DFT results

When Cd1 Hg3 S1 Te3 in Pmm2, No. 25 is calculated with PET-OMAD-S (machine-learned potential), the conventional cell volume is 255.3 Å³ and the number of formula units Z is 1.
We ran MACE-MPA-0 (machine-learned potential) on Au1 Cl1 in I41/amd, No. 141 and found that its conventional cell volume (16 atoms) is 469.1 Å³ and its volume per atom is 29.32 Å³.
We ran r²SCAN on C2 Ru1 U2 in I4/mmm, No. 139 and found that its conventional cell volume (Z = 2) is 148.9 Å³.
We ran PET-OMat-S (machine-learned potential) on NpFe2Si2 in I4/mmm and found that its conventional cell volume is 146.7 Å³, its number of formula units Z is 2 and its volume per atom is 14.67 Å³.
We ran vdW-DF-C09 on B1 InP and found that its conventional cell volume (Z = 4) is 166.9 Å³.
When Au2 Mg1 Sc1 in P63/mmc, No. 194 is calculated with PBEsol, the conventional cell volume is 151.2 Å³ and the number of formula units Z is 2.
We ran HSE06 on CuAlSTe in Ama2 and found that its conventional cell volume (Z = 8) is 735.2 Å³.
We ran PBEsol on Ir1 Ni1 Ru1 Si6 in Imm2, No. 44 and found that its conventional cell volume (18 atoms) is 258.0 Å³ and its volume per atom is 14.33 Å³.
When O4 Os1 in C2/c, No. 15 is calculated with PBE+D3, the conventional cell volume is 334.8 Å³ and the number of formula units Z is 4.
We ran r²SCAN on GdPd2Ga2Si in Cmmm and found that its conventional cell volume is 204.2 Å³ and its number of atoms in the cell is 12.
When In5 Sb3 Se3 in Pmm2, No. 25 is calculated with r²SCAN+SOC, the conventional cell volume (11 atoms) is 376.9 Å³ and the volume per atom is 34.27 Å³.
When AgCo(SeO3)2 in Pna21 is calculated with r²SCAN+U, the conventional cell volume is 516.4 Å³ and the number of atoms in the cell is 40.
We ran r²SCAN on Sc4Hf3Zr2C6N2HF in R3m, No. 160 and found that its conventional cell volume (hexagonal axes) is 691.4 Å³ and its number of atoms in the cell is 57.
When ordered W0.75Mo0.25 in Cmmm, No. 65 is calculated with PET-MAD-S 1.6 (machine-learned potential), the conventional cell volume is 127.2 Å³, the number of atoms in the cell is 8 and the volume per atom is 15.91 Å³.
We ran PBE on O4 Pt1 W1 in P2/c, No. 13 and found that its conventional cell volume (Z = 2) is 145.5 Å³ and its volume per atom is 12.13 Å³.
We ran r²SCAN on Mo4 V1 W5 in P4/mmm, No. 123 and found that its conventional cell volume is 155.1 Å³ and its number of formula units Z is 1.
We ran r²SCAN-L on Hf4CN3 in Pmmm and found that its conventional cell volume (Z = 1) is 94.31 Å³.
When Au1 Cu3 In8 in P422, No. 89 is calculated with HSE06, the conventional cell volume (12 atoms) is 247.0 Å³ and the volume per atom is 20.58 Å³.
When Ba1 Ga1 Pt1 in P63/mmc, No. 194 is calculated with vdW-DF2, the conventional cell volume is 177.1 Å³ and the number of formula units Z is 2.
When Sc2CoSiGe in C2/m is calculated with SevenNet-l3i5 (machine-learned potential), the conventional cell volume (20 atoms) is 332.5 Å³.
We ran PBEsol on Ca6 O1 Sc2 in Fm-3m, No. 225 and found that its conventional cell volume is 1073 Å³ and its number of formula units Z is 4.
We ran vdW-DF3-opt1 on Ca3 Mg1 in Pm-3m, No. 221 and found that its conventional cell volume is 138.6 Å³ and its number of atoms in the cell is 4.
When I1 O6 Sc1 Si1 in P312, No. 149 is calculated with MS-B86bl, the conventional cell volume (Z = 1) is 97.74 Å³.
When tiemannite (HgSe) is calculated with PET-OMat-S (machine-learned potential), the conventional cell volume (8 atoms) is 246.6 Å³.